According to PBEsol, harmonic, at constant volume, TiNiSi-type LaPtSn [No. 62] (element: Sn) has a harmonic C_v(298 K) from PBEsol of 73.2 J/(mol K).

According to DFT-PBEsol, rocksalt ScN (at 3 GPa) has an average linear thermal expansion coefficient at 300 K of 7.008 ppm/K, an overall Grueneisen parameter (T = 300 K) of 1.695, a constant-pressure heat capacity at 300 K of 37.70 J/(mol K) and a standard entropy at 298.15 K of 29.04 J/(mol K). In the lab, ScN (Fm-3m) at ambient pressure shows a heat capacity of 37.1 J/(mol K) (298.15 K) and a standard entropy of 29.7 J/(mol K) (298.15 K). In the lab, ScN (face-centred cubic, Fm-3m) at ambient pressure shows a linear thermal expansion coefficient of 8.4 10⁻⁶/K (293 to 1343 K).